Calculations on BeP₂ (beryllium diphosphide) [P2₁/c] (-0.5% isotropic strain within the (010) plane) with DFT (PBEsol) yield a V/N of 16 Å^3/atom.